Computed values

L12 LaSn3 in Pm-3m by r2SCAN => phonon energy at which the cumulative resistivity at 77 K reaches 50% of its total 6.8 meV
hexagonal CoGa2Al6 in P-62m by r2SCAN => phonon energy at which the cumulative resistivity at 77 K reaches 50% of its total 6.5 meV
cubic Hf3In in Pm-3m by r2SCAN => phonon energy at which the cumulative resistivity at 77 K reaches 50% of its total 12 meV
tetragonal ZrGeSb in P4/nmm by PBEsol + spin-orbit coupling => phonon energy at which the cumulative resistivity at 77 K reaches 50% of its total 15 meV